{"compound": "Ca5Zn4", "space_group": "P21/c", "method": "DFT-r2SCAN", "DOS at the Fermi level [per eV per atom]": 0.85}
{"compound": "Ba2RuPtP (barium ruthenium platinum phosphide)", "space_group": "P4/nmm", "method": "r2SCAN+rVV10", "DOS at the Fermi level [per eV per atom]": 0.42}
{"compound": "intermetallic Ca3Pt7Al2", "space_group": "R-3m", "method": "DFT-r2SCAN", "DOS at the Fermi level [per eV per atom]": 0.38}
{"compound": "ScPd3In2", "space_group": "P-3m1", "method": "DFT-r2SCAN", "DOS at the Fermi level [per eV per atom]": 0.43}
{"compound": "antiperovskite AlCY3", "method": "DFT-r2SCAN", "DOS at the Fermi level [per eV per atom]": 0.092}
{"compound": "ScNi9Sb2 (scandium nickel antimonide)", "space_group": "P4/mmm", "method": "DFT-r2SCAN", "DOS at the Fermi level [per eV per atom]": 0.36}
{"compound": "IrPtP (iridium platinum phosphide)", "space_group": "P21/c", "method": "DFT-r2SCAN", "DOS at the Fermi level [per eV per atom]": 0.27}
{"compound": "SrNiAlSi2 (strontium nickel aluminum silicide)", "space_group": "I-4m2", "method": "DFT-r2SCAN", "DOS at the Fermi level [per eV per atom]": 0.28}
{"compound": "TiTa2V2B6", "space_group": "Cmmm", "method": "DFT-r2SCAN", "DOS at the Fermi level [per eV per atom]": 0.20}
{"compound": "intermetallic MgHfRhPt", "space_group": "F-43m", "method": "DFT-r2SCAN", "DOS at the Fermi level [per eV per atom]": 0.59}
{"compound": "NbMnRu2", "space_group": "Fm-3m", "method": "DFT-r2SCAN", "DOS at the Fermi level [per eV per atom]": 0.77}
{"compound": "intermetallic ZrRhGa2", "space_group": "Cmcm", "method": "DFT-r2SCAN", "DOS at the Fermi level [per eV per atom]": 0.43}
{"compound": "intermetallic VNiGa", "space_group": "P-62m", "method": "DFT-r2SCAN", "DOS at the Fermi level [per eV per atom]": 0.95}
{"compound": "Ir2HfAl", "space_group": "P4/mmm", "method": "DFT-r2SCAN", "DOS at the Fermi level [per eV per atom]": 0.33}
{"compound": "Cr2O6Si", "space_group": "Pnnm", "method": "r2SCAN+U", "DOS at the Fermi level [per eV per atom]": 0.067}
{"compound": "intermetallic Cu5Al", "space_group": "Cmmm", "method": "DFT-r2SCAN", "DOS at the Fermi level [per eV per atom]": 0.29}
{"compound": "ScRu2Sb (scandium ruthenium antimonide)", "space_group": "Fm-3m", "method": "DFT-r2SCAN", "DOS at the Fermi level [per eV per atom]": 0.041}
{"compound": "intermetallic Ca6MgAg5", "space_group": "P2/m", "method": "DFT-r2SCAN", "DOS at the Fermi level [per eV per atom]": 0.87}
{"compound": "Zr3Co2Ga3", "space_group": "Cmcm", "method": "DFT-r2SCAN", "DOS at the Fermi level [per eV per atom]": 0.57}
{"compound": "intermetallic La6ScIn5", "space_group": "P2/m", "method": "DFT-r2SCAN", "DOS at the Fermi level [per eV per atom]": 0.80}
{"compound": "Zr6FeAl2H10 (zirconium iron aluminum hydride)", "space_group": "P-62c", "method": "DFT-r2SCAN", "DOS at the Fermi level [per eV per atom]": 0.28}
{"compound": "Fe4SnP12", "space_group": "Im-3", "method": "DFT-r2SCAN", "DOS at the Fermi level [per eV per atom]": 0.18}
{"compound": "intermetallic La3Pd7Au2", "space_group": "R-3m", "method": "DFT-r2SCAN", "DOS at the Fermi level [per eV per atom]": 0.49}
{"compound": "LaNi2Ge2", "space_group": "P4/nmm", "method": "DFT-r2SCAN", "DOS at the Fermi level [per eV per atom]": 0.65}
{"compound": "intermetallic Ca4Pd3Au", "space_group": "Pmm2", "method": "DFT-r2SCAN", "DOS at the Fermi level [per eV per atom]": 0.35}
{"compound": "Sc3MoC4", "space_group": "Immm", "method": "DFT-r2SCAN", "DOS at the Fermi level [per eV per atom]": 0.33}
{"compound": "AgBiAuSe3", "space_group": "P21/m", "method": "r2SCAN+rVV10", "DOS at the Fermi level [per eV per atom]": 0.48}
{"compound": "Y4NiB14 (yttrium nickel boride)", "space_group": "P4/mnc", "method": "DFT-r2SCAN", "DOS at the Fermi level [per eV per atom]": 0.13}
{"compound": "intermetallic Ni5Ir4Ga4", "space_group": "I4/m", "method": "DFT-r2SCAN", "DOS at the Fermi level [per eV per atom]": 0.61}
{"compound": "intermetallic La2InAl5", "space_group": "Amm2", "method": "DFT-r2SCAN", "DOS at the Fermi level [per eV per atom]": 0.33}
{"compound": "TaFe2B (tantalum iron boride)", "space_group": "Cmcm", "method": "DFT-r2SCAN", "DOS at the Fermi level [per eV per atom]": 0.55}
{"compound": "In5S7 (indium sulfide)", "space_group": "C2/m", "method": "DFT-r2SCAN", "DOS at the Fermi level [per eV per atom]": 0.092}